## tetragonal LuCu2Si2(103) slab (#139), terminated by Cu over Si
r2SCAN results
electron work function: 4.4 eV

## tetragonal Ta2Be(301) slab (#140)
r2SCAN results
electron work function: 4.0 eV

## cubic MoGa4(100) slab (#229), terminated by 4 Ga over Mo
r2SCAN results
electron work function: 4.0 eV

## cubic TaV4W(111) slab (#216), terminated by 3 V over Ta
r2SCAN results
electron work function: 4.7 eV

## hexagonal manganese monogermanide(20-21) slab (#191)
r2SCAN results
electron work function: 4.4 eV

## antiperovskite Fe3InN(110) slab
r2SCAN results
electron work function: 4.2 eV

## hexagonal ZrMn6GaSn5(10-10) slab (#187), terminated by ZrMn2Sn2 over GaSn
r2SCAN results
electron work function: 4.2 eV

## monoclinic Ca2Pt2Ge(001) slab (#15), terminated by Ge over Ca
r2SCAN results
electron work function: 3.6 eV

## cubic Sr2Pd6Si(311) slab (#225)
r2SCAN results
electron work function: 3.5 eV

## monoclinic Co2AsP(001) slab (#11)
r2SCAN results
electron work function: 5.0 eV

## Sr5Ta5O17 (Pnnm), (100) surface, ending in half a plane of O over Sr5Ta5O5
r2SCAN results
electron work function: 3.5 eV

## FePd3Pt4 (I4/mmm), (001) surface, ending in 2 Pt over FePd
r2SCAN results
electron work function: 5.4 eV